PBEsol predicts that SrLaNS (R3m) has a hole mass (harmonic mean over directions) of 1.088 m_e, a shear modulus (Hill average) of 41.70 GPa, a Young's modulus (Hill average) of 107.1 GPa, an elastic constant C11 of 135.2 GPa and an elastic constant C12 of 63.60 GPa.

r2SCAN gives barium orthogermanate (Pnma) (temp. 600 K) a cubic forces at classical thermal displacements percent of harmonic of 25, a four phonon percent of heat carrying phonons scattering of 14 and a tunnelling percent of conductivity of 36.

r2SCAN+rVV10 with HSE06 band edges gives the Pm-3m thallium bromide (110)/I4/mmm calcium peroxide (001) heterointerface a valence offset (film less substrate) of 0.73 eV and a conduction offset (film less substrate) of -2.53 eV.

r2SCAN+rVV10 gives HgZnTe2 (Pna2_1) a field gradient Vzz (Zn) of 0.33 ×10²¹ V/m², a field gradient's asymmetry (Zn) of 0.39, a quadrupole coupling size (Zn) of 0.964 MHz and a highest NQR line (Zn) of 0.281 MHz.